formula & symmetry & method & result \\
\hline
Hf$_{2}$Ga & I4/mcm & DFT (r2SCAN) & unit cell volume (12 atoms) 235.0 Å³ \\
Ag$_{2}$In$_{2}$GeSe$_{6}$ & Cc & DFT (r2SCAN) & unit cell volume 1183 Å³; number of formula units Z 4 \\
BaZr(BO$_{3}$)$_{2}$ & R$\bar{3}$ & DFT (r2SCAN) & unit cell volume (hexagonal axes, Z = 3) 394.5 Å³ \\
Mo$_{3}$Si$_{5}$Ge & C2 & PET-MAD-S 1.6 (machine-learned potential) & unit cell volume (Z = 2) 243.9 Å³ \\